First-principles data

SrSi7P10 (space group P1), Si_P, site at 0.92 0.64 0.16, multiplicity 1, Wyckoff letter a by r2SCAN with HSE06 band edges => no-phonon line energy for hole trapping by the defect in charge state -1 0.81 eV, structural relaxation energy after a defect of charge -1 captures a hole 0.33 eV, mean phonon energy ħω for hole capture at q = -1 25 meV, ΔEb (classical, nonradiative hole capture, q = -1) 0.17 eV, Eem (radiative h⁺ capture, initial charge -1) 0.48 eV, emission linewidth at 300 K for hole capture by the -1 charge state 0.32 eV
cubic spinel ZIS, In_i by r2SCAN with HSE06 band edges (remark: further charges may be stable) => no-phonon line energy for hole trapping by the defect in charge state +2 1.40 eV, structural relaxation energy after a defect of charge +2 captures a hole 0.31 eV, mean phonon energy ħω for hole capture at q = +2 35 meV, lower-bound Huang-Rhys factor for capture of a hole by the defect with charge +2 8.9, ΔEb (classical, nonradiative hole capture, q = +2) 0.94 eV, Eem (radiative h⁺ capture, initial charge +2) 1.08 eV
devitrite (Na2Ca3Si6O16), Al_Si, Wyckoff 2i, at 0.11 0.9 0.86 in direct coordinates by r2SCAN with HSE06 band edges (remark: further charges may be stable) => E_ZPL (electron capture, initial charge 0) 4.06 eV, lattice reorganization energy λ (e⁻ capture, initial q = 0) 1.50 eV, mean energy of the phonons coupled to electron capture by a center of charge 0 61 meV, lower bound on the electron–phonon coupling strength (Huang–Rhys S) for electron capture at defect charge 0 24.7, classical energy barrier to non-radiative electron capture by the defect in charge state 0 1.09 eV, Eem (radiative e⁻ capture, initial charge 0) 2.56 eV
BaSr4Au2O8 (space group I4/mmm), Au_Ba by r2SCAN with HSE06 band edges (remark: further charges may be stable) => E_ZPL (electron capture, initial charge 0) 1.56 eV, lattice reorganization energy λ (e⁻ capture, initial q = 0) 0.49 eV, mean energy of the phonons coupled to electron capture by a center of charge 0 56 meV, lower bound on the electron–phonon coupling strength (Huang–Rhys S) for electron capture at defect charge 0 8.7, classical energy barrier to non-radiative electron capture by the defect in charge state 0 0.60 eV, Eem (radiative e⁻ capture, initial charge 0) 1.08 eV
Tb3ONSe2 (space group C2/m), C_O by r2SCAN with HSE06 band edges (remark: further charges may be stable) => no-phonon line energy for hole trapping by the defect in charge state -1 1.47 eV, structural relaxation energy after a defect of charge -1 captures a hole 0.50 eV, mean phonon energy ħω for hole capture at q = -1 38 meV, lower-bound Huang-Rhys factor for capture of a hole by the defect with charge -1 13.4, ΔEb (classical, nonradiative hole capture, q = -1) 0.46 eV, Eem (radiative h⁺ capture, initial charge -1) 0.97 eV
Ca4NiO6 (space group R-3c), Ni_i by r2SCAN with HSE06 band edges (remark: further charges may be stable) => no-phonon line energy for hole trapping by the defect in charge state +1 1.55 eV, structural relaxation energy after a defect of charge +1 captures a hole 0.63 eV, mean phonon energy ħω for hole capture at q = +1 54 meV, Eem (radiative h⁺ capture, initial charge +1) 0.92 eV, emission linewidth at 300 K for hole capture by the +1 charge state 0.49 eV
SrBiO2Br (space group Cmcm), Sn_Bi by r2SCAN with HSE06 band edges => E_ZPL (electron capture, initial charge 0) 2.17 eV, lattice reorganization energy λ (e⁻ capture, initial q = 0) 1.05 eV, mean energy of the phonons coupled to electron capture by a center of charge 0 49 meV, lower bound on the electron–phonon coupling strength (Huang–Rhys S) for electron capture at defect charge 0 21.6, classical energy barrier to non-radiative electron capture by the defect in charge state 0 0.29 eV, Eem (radiative e⁻ capture, initial charge 0) 1.11 eV
SbP5O14 (space group Pnma), O_i by r2SCAN with HSE06 band edges => E_ZPL (electron capture, initial charge 0) 4.39 eV, lattice reorganization energy λ (e⁻ capture, initial q = 0) 4.17 eV, mean energy of the phonons coupled to electron capture by a center of charge 0 66 meV, lower bound on the electron–phonon coupling strength (Huang–Rhys S) for electron capture at defect charge 0 63.5, classical energy barrier to non-radiative electron capture by the defect in charge state 0 0.00 eV
brannerite-type zinc metavanadate, Al_Zn by r2SCAN with HSE06 band edges (remark: further charges may be stable) => no-phonon line energy for hole trapping by the defect in charge state 0 3.11 eV, mean phonon energy ħω for hole capture at q = 0 86 meV, Eem (radiative h⁺ capture, initial charge 0) 2.59 eV
Ca2GeO4 (calcium orthogermanate) (space group Pnma), Ge_i by HSE06 hybrid DFT (remark: further charges may be stable) => no-phonon line energy for hole trapping by the defect in charge state +1 3.43 eV, structural relaxation energy after a defect of charge +1 captures a hole 1.37 eV, Eem (radiative h⁺ capture, initial charge +1) 2.06 eV, emission linewidth at 300 K for hole capture by the +1 charge state 0.72 eV
CaSe2O5 (calcium diselenite) (space group Pbca), Cl_O, on the 8c site with fractional coordinates (0.1, 0.52, 0.18) by r2SCAN with HSE06 band edges => E_ZPL (electron capture, initial charge +1) 2.53 eV, lattice reorganization energy λ (e⁻ capture, initial q = +1) 1.54 eV, mean energy of the phonons coupled to electron capture by a center of charge +1 42 meV, lower bound on the electron–phonon coupling strength (Huang–Rhys S) for electron capture at defect charge +1 37.0, classical energy barrier to non-radiative electron capture by the defect in charge state +1 0.16 eV, Eem (radiative e⁻ capture, initial charge +1) 0.98 eV
B-niobium(V) oxide, S_O, 8f (0.11, 0.45, 0.97) by r2SCAN with HSE06 band edges (remark: further charges may be stable) => no-phonon line energy for hole trapping by the defect in charge state 0 2.13 eV, structural relaxation energy after a defect of charge 0 captures a hole 0.92 eV, mean phonon energy ħω for hole capture at q = 0 56 meV, lower-bound Huang-Rhys factor for capture of a hole by the defect with charge 0 16.4, ΔEb (classical, nonradiative hole capture, q = 0) 0.39 eV, Eem (radiative h⁺ capture, initial charge 0) 1.21 eV
4H-silicon carbide, Rh_C, site at 0 0 0.19, multiplicity 2, Wyckoff letter a by HSE06 hybrid DFT => no-phonon line energy for hole trapping by the defect in charge state 0 2.50 eV, structural relaxation energy after a defect of charge 0 captures a hole 0.96 eV, mean phonon energy ħω for hole capture at q = 0 49 meV, ΔEb (classical, nonradiative hole capture, q = 0) 0.61 eV, Eem (radiative h⁺ capture, initial charge 0) 1.54 eV, emission linewidth at 300 K for hole capture by the 0 charge state 0.59 eV
C10H6N2O4 (space group P-1), Cl_O, Wyckoff 2i, at 0.29 0.43 0.92 in direct coordinates by r2SCAN+rVV10 with HSE06 band edges => E_ZPL (electron capture, initial charge +1) 2.18 eV, lattice reorganization energy λ (e⁻ capture, initial q = +1) 0.19 eV, mean energy of the phonons coupled to electron capture by a center of charge +1 135 meV, classical energy barrier to non-radiative electron capture by the defect in charge state +1 5.15 eV, Eem (radiative e⁻ capture, initial charge +1) 1.99 eV, emission FWHM at 300 K for electron capture in charge state +1 0.38 eV
HfTiO4 (space group I41/a), interstitial H by r2SCAN with HSE06 band edges => no-phonon line energy for hole trapping by the defect in charge state 0 3.88 eV, structural relaxation energy after a defect of charge 0 captures a hole 0.81 eV, mean phonon energy ħω for hole capture at q = 0 81 meV, lower-bound Huang-Rhys factor for capture of a hole by the defect with charge 0 10.0, ΔEb (classical, nonradiative hole capture, q = 0) 2.91 eV, Eem (radiative h⁺ capture, initial charge 0) 3.07 eV
ordered InAs0.25P0.75 (space group Amm2), V_In, site at 0 0 0, multiplicity 2, Wyckoff letter a by r2SCAN+rVV10 with HSE06 band edges (remark: further charges may be stable) => no-phonon line energy for hole trapping by the defect in charge state -3 0.75 eV, structural relaxation energy after a defect of charge -3 captures a hole 0.10 eV, Eem (radiative h⁺ capture, initial charge -3) 0.64 eV, emission linewidth at 300 K for hole capture by the -3 charge state 0.17 eV
BaBPO5 (barium borophosphate) (space group P3_221), Ge_B by r2SCAN with HSE06 band edges (remark: further charges may be stable) => no-phonon line energy for hole trapping by the defect in charge state 0 3.85 eV, structural relaxation energy after a defect of charge 0 captures a hole 2.59 eV, mean phonon energy ħω for hole capture at q = 0 50 meV, lower-bound Huang-Rhys factor for capture of a hole by the defect with charge 0 52.1
Ag2CdSiTe4 (space group I-42m), Co_Cd by r2SCAN+rVV10 with HSE06 band edges => no-phonon line energy for hole trapping by the defect in charge state -1 0.88 eV, structural relaxation energy after a defect of charge -1 captures a hole 0.13 eV, mean phonon energy ħω for hole capture at q = -1 22 meV, lower-bound Huang-Rhys factor for capture of a hole by the defect with charge -1 5.9, ΔEb (classical, nonradiative hole capture, q = -1) 1.13 eV, Eem (radiative h⁺ capture, initial charge -1) 0.76 eV
BaZn2Si2O7 (space group Cmcm), Ba_Zn by r2SCAN with HSE06 band edges => E_ZPL (electron capture, initial charge +1) 4.57 eV, lattice reorganization energy λ (e⁻ capture, initial q = +1) 1.39 eV, mean energy of the phonons coupled to electron capture by a center of charge +1 64 meV, lower bound on the electron–phonon coupling strength (Huang–Rhys S) for electron capture at defect charge +1 21.7, classical energy barrier to non-radiative electron capture by the defect in charge state +1 1.81 eV, Eem (radiative e⁻ capture, initial charge +1) 3.17 eV
CaZr2TeO8 (space group Cmmm), Ca_Zr by r2SCAN with HSE06 band edges => E_ZPL (electron capture, initial charge -1) 2.68 eV, lattice reorganization energy λ (e⁻ capture, initial q = -1) 1.54 eV, mean energy of the phonons coupled to electron capture by a center of charge -1 56 meV, lower bound on the electron–phonon coupling strength (Huang–Rhys S) for electron capture at defect charge -1 27.4, classical energy barrier to non-radiative electron capture by the defect in charge state -1 0.21 eV, Eem (radiative e⁻ capture, initial charge -1) 1.14 eV
Mg2InSbN4 (space group Pmn21), Li on Mg's site by r2SCAN with HSE06 band edges (remark: further charges may be stable) => E_ZPL (electron capture, initial charge 0) 1.37 eV, lattice reorganization energy λ (e⁻ capture, initial q = 0) 0.51 eV, mean energy of the phonons coupled to electron capture by a center of charge 0 54 meV, lower bound on the electron–phonon coupling strength (Huang–Rhys S) for electron capture at defect charge 0 9.5, classical energy barrier to non-radiative electron capture by the defect in charge state 0 0.36 eV, Eem (radiative e⁻ capture, initial charge 0) 0.86 eV
Nd(IO3)3 (neodymium iodate) (space group P2_1/c), Hf_Nd by r2SCAN with HSE06 band edges => no-phonon line energy for hole trapping by the defect in charge state -1 2.68 eV, structural relaxation energy after a defect of charge -1 captures a hole 1.14 eV, mean phonon energy ħω for hole capture at q = -1 40 meV, lower-bound Huang-Rhys factor for capture of a hole by the defect with charge -1 28.3, ΔEb (classical, nonradiative hole capture, q = -1) 0.52 eV, Eem (radiative h⁺ capture, initial charge -1) 1.55 eV
BaSr3Ti4O12 (space group I4mm), O vacancy, site 8c at 0.25 0.25 0.51 by DD-RSH-CAM (remark: further charges may be stable; By its imaginary polar vibration the perfect crystal would distort at 0 K, and these numbers are for the undistorted form) => no-phonon line energy for hole trapping by the defect in charge state +1 3.79 eV, structural relaxation energy after a defect of charge +1 captures a hole 0.96 eV, mean phonon energy ħω for hole capture at q = +1 96 meV, lower-bound Huang-Rhys factor for capture of a hole by the defect with charge +1 10.0, Eem (radiative h⁺ capture, initial charge +1) 2.83 eV
monoclinic As2Se3 (space group P21/c), Sn on As's site, site 4e at 0.37 0.2 0.76 by HSE06 hybrid DFT => E_ZPL (electron capture, initial charge 0) 1.23 eV, lattice reorganization energy λ (e⁻ capture, initial q = 0) 0.42 eV, mean energy of the phonons coupled to electron capture by a center of charge 0 17 meV, lower bound on the electron–phonon coupling strength (Huang–Rhys S) for electron capture at defect charge 0 24.6, classical energy barrier to non-radiative electron capture by the defect in charge state 0 0.40 eV, Eem (radiative e⁻ capture, initial charge 0) 0.81 eV
SrAu2O4 (space group I4_1/a), V_O by r2SCAN with HSE06 band edges => no-phonon line energy for hole trapping by the defect in charge state -1 2.47 eV, structural relaxation energy after a defect of charge -1 captures a hole 0.36 eV, mean phonon energy ħω for hole capture at q = -1 41 meV, lower-bound Huang-Rhys factor for capture of a hole by the defect with charge -1 8.7, ΔEb (classical, nonradiative hole capture, q = -1) 3.11 eV, Eem (radiative h⁺ capture, initial charge -1) 2.11 eV
LiTiF5 (space group C2/c), O on F's site, site 4e at 0 0.93 0.25 by r2SCAN with HSE06 band edges (remark: further charges may be stable) => E_ZPL (electron capture, initial charge 0) 3.72 eV, lattice reorganization energy λ (e⁻ capture, initial q = 0) 2.56 eV, mean energy of the phonons coupled to electron capture by a center of charge 0 54 meV, lower bound on the electron–phonon coupling strength (Huang–Rhys S) for electron capture at defect charge 0 47.0, classical energy barrier to non-radiative electron capture by the defect in charge state 0 0.13 eV
spinel silicon nitride, Si_N by r2SCAN with HSE06 band edges => no-phonon line energy for hole trapping by the defect in charge state -1 3.66 eV, structural relaxation energy after a defect of charge -1 captures a hole 0.71 eV, mean phonon energy ħω for hole capture at q = -1 90 meV, lower-bound Huang-Rhys factor for capture of a hole by the defect with charge -1 7.9, ΔEb (classical, nonradiative hole capture, q = -1) 3.07 eV, Eem (radiative h⁺ capture, initial charge -1) 2.95 eV
K2TeI6 (space group P21/c), Ba on K's site by r2SCAN+rVV10 with HSE06 band edges (remark: further charges may be stable) => no-phonon line energy for hole trapping by the defect in charge state 0 1.40 eV, structural relaxation energy after a defect of charge 0 captures a hole 0.67 eV, mean phonon energy ħω for hole capture at q = 0 9 meV, lower-bound Huang-Rhys factor for capture of a hole by the defect with charge 0 71.9, ΔEb (classical, nonradiative hole capture, q = 0) 0.20 eV, Eem (radiative h⁺ capture, initial charge 0) 0.73 eV
ordered Hg0.125Cd0.875Te (space group F-43m), Te_i by r2SCAN+rVV10 with HSE06 band edges => E_ZPL (electron capture, initial charge +1) 0.97 eV, lattice reorganization energy λ (e⁻ capture, initial q = +1) 0.15 eV, mean energy of the phonons coupled to electron capture by a center of charge +1 14 meV, lower bound on the electron–phonon coupling strength (Huang–Rhys S) for electron capture at defect charge +1 11.4, classical energy barrier to non-radiative electron capture by the defect in charge state +1 1.08 eV, Eem (radiative e⁻ capture, initial charge +1) 0.82 eV
Cs3ZnH5 (space group I4/mcm), V_Zn by r2SCAN with HSE06 band edges (remark: further charges may be stable) => E_ZPL (electron capture, initial charge +2) 2.00 eV, lattice reorganization energy λ (e⁻ capture, initial q = +2) 0.93 eV, Eem (radiative e⁻ capture, initial charge +2) 1.07 eV, emission FWHM at 300 K for electron capture in charge state +2 0.58 eV
Sr3Al3Ge2SbO14 (space group P321), Mg on Al's site by r2SCAN with HSE06 band edges (remark: further charges may be stable) => E_ZPL (electron capture, initial charge 0) 3.69 eV, lattice reorganization energy λ (e⁻ capture, initial q = 0) 1.25 eV, mean energy of the phonons coupled to electron capture by a center of charge 0 60 meV, lower bound on the electron–phonon coupling strength (Huang–Rhys S) for electron capture at defect charge 0 21.0, classical energy barrier to non-radiative electron capture by the defect in charge state 0 1.18 eV, Eem (radiative e⁻ capture, initial charge 0) 2.43 eV
C10H12CdN4O4 (space group P-1), V_N, Wyckoff 2i, at 0.23 0.12 0.24 in direct coordinates by r2SCAN+rVV10 with HSE06 band edges => no-phonon line energy for hole trapping by the defect in charge state -1 2.51 eV, structural relaxation energy after a defect of charge -1 captures a hole 0.74 eV, mean phonon energy ħω for hole capture at q = -1 85 meV, ΔEb (classical, nonradiative hole capture, q = -1) 1.07 eV, Eem (radiative h⁺ capture, initial charge -1) 1.78 eV, emission linewidth at 300 K for hole capture by the -1 charge state 0.61 eV